Compound; Space group; Method; Result
NaBH4; P42/nmc; HSE06+D3; computed minimum direct energy gap 7.64 eV
Mo5 S2 Se4 Te4; P3m1, #156; rev-vdW-DF2; "theoretical density 6.977 g cm⁻³; avg. NN distance r_NN 2.585 Å; unit cell dimension a 3.357 Å; c 33.42 Å; ⟨d_NN⟩ (Mo site, 6-fold coordination) 2.610 Å"